Calculated properties

Formula; Space group; Theory; Remark; Result
V₄NaO₈; Cm, #8; r²SCAN+U; -; "Curie temperature 123 K; mean field temperature 221 K; Curie Weiss temperature 192 K; magnon bandwidth 181 meV; spin wave stiffness 105 meV Å²; exchange stiffness 1.4 pJ/m"
Ru₅V₆Ta; Immm, #71; r2SCAN; -; "Curie temperature 100 K; mean field temperature 112 K; Curie Weiss temperature 111 K; magnon bandwidth 291 meV"
VPN3; Amm2; r2SCAN; -; "Curie temperature 114 K; mean field temperature 372 K; Curie Weiss temperature 372 K; magnon bandwidth 586 meV"
YNi4Pt; F-43m; r2SCAN; -; "Curie temperature 284 K; mean field temperature 390 K; Curie Weiss temperature 390 K; magnon bandwidth 593 meV"
AcRhSbO6; P-31c; r2SCAN; -; "Curie temperature 107 K; mean field temperature 134 K; Curie Weiss temperature 134 K; magnon bandwidth 97 meV"
Sr9Cr5O18; Cmc21; r2SCAN; -; "Curie temperature 71 K; mean field temperature 166 K; Curie Weiss temperature -105 K"
RbK₂C₂O₆; R3̄m, #166; r2SCAN; -; Curie temperature 34 K
V5Mn4Ir; P4/mmm; r2SCAN; may be wrong, to judge by measurements; "Curie temperature 2540 K; mean field temperature 3640 K; Curie Weiss temperature -5990 K; magnon bandwidth 937 meV"
GdC₆N₉; Cmcm, #63; r2SCAN; -; "Curie temperature 0.25 K; mean field temperature 0.35 K; Curie Weiss temperature 0.35 K; magnon bandwidth 0.063 meV; spin wave stiffness 0.15 meV Å²; exchange stiffness 0.00 pJ/m"
Rh₄Cu₃BaO₁₂; Im3̄, #204; r2SCAN; -; "Curie temperature 161 K; mean field temperature 209 K; Curie Weiss temperature 195 K; magnon bandwidth 290 meV"
Ti₃TeSe₆; P3̄m1, #164; r2SCAN; -; "Curie temperature 58 K; mean field temperature 83 K; Curie Weiss temperature 83 K"
Mg₃EuSiN₄; I4₁/a, #88; r²SCAN+U; -; Curie temperature 18 K